Computed values

ZrCo2Be2 (C2/m) / r2SCAN / largest local moment 1.28 μ_B / saturation magnetization 0.00 T / absolute spin polarisation at the Fermi level 0.00 % / FM stabilisation energy against the most favourable competing order -76 meV per magnetic atom
SrCoPd (P21/m, No. 11) / r2SCAN (remark: the magnetic order is undecided) / largest local moment 2.00 μ_B / saturation magnetization 0.32 T / absolute spin polarisation at the Fermi level 44 % / FM stabilisation energy against the most favourable competing order 0.0 meV per magnetic atom
La11Ru4Cd9 (Cmmm, No. 65) / r2SCAN (remark: the magnetic order is undecided) / largest local moment 0.17 μ_B / saturation magnetization 0.02 T / absolute spin polarisation at the Fermi level 2 % / FM stabilisation energy against the most favourable competing order 0.0 meV per magnetic atom
YNi4PSe4 (C2/m, No. 12) / r2SCAN+rVV10 / largest local moment 1.12 μ_B / saturation magnetization 0.00 T / absolute spin polarisation at the Fermi level 9 %
V3Mn3Si2 (R32, No. 155) / r2SCAN / largest local moment 1.86 μ_B / saturation magnetization 0.31 T / absolute spin polarisation at the Fermi level 26 %
In17PaMo2TcO36 (P1, No. 1) / r2SCAN (remark: the magnetic order is undecided) / largest local moment 1.72 μ_B
Zr2Zn3Al (R-3m, No. 166) / PBEsol (remark: the magnetic order is undecided) / largest local moment 0.18 μ_B / saturation magnetization 0.07 T / absolute spin polarisation at the Fermi level 27 % / FM stabilisation energy against the most favourable competing order 4 meV per magnetic atom
Ti4Ni2Pt3 (Cmmm, No. 65) / r2SCAN (remark: the magnetic order is undecided) / largest local moment 0.48 μ_B / saturation magnetization 0.11 T / absolute spin polarisation at the Fermi level 12 % / FM stabilisation energy against the most favourable competing order 1 meV per magnetic atom
Cr3Ni3Pd (Cmcm) / r2SCAN (remark: the magnetic order is undecided) / largest local moment 2.94 μ_B / saturation magnetization 0.00 T / absolute spin polarisation at the Fermi level 0.00 %
Cr2GaGe (I4/mmm, No. 139) / r2SCAN / largest local moment 3.26 μ_B / saturation magnetization 0.00 T / absolute spin polarisation at the Fermi level 0.00 % / FM stabilisation energy against the most favourable competing order -121 meV per magnetic atom
BaYCuFeO5 (P4mm, No. 99) / r2SCAN+U / largest local moment 3.71 μ_B / saturation magnetization 0.00 T / FM stabilisation energy against the most favourable competing order -122 meV per magnetic atom
Hf2MnCd2 (I4/mmm, No. 139) / r2SCAN / largest local moment 3.54 μ_B / saturation magnetization 0.00 T / absolute spin polarisation at the Fermi level 0.00 % / FM stabilisation energy against the most favourable competing order -10 meV per magnetic atom